We ran DFT-r2SCAN on WCo3Ni4 [I4/mmm] and found that its imaginary part of the interband dielectric function at 0.5 eV is 46, its imaginary part of the interband dielectric function at 0.75 eV is 40, its imaginary part of the interband dielectric function at 1 eV is 42, its imaginary part of the interband dielectric function at 1.25 eV is 55, its imaginary part of the interband dielectric function at 1.5 eV is 52 and its imaginary part of the interband dielectric function at 2 eV is 40.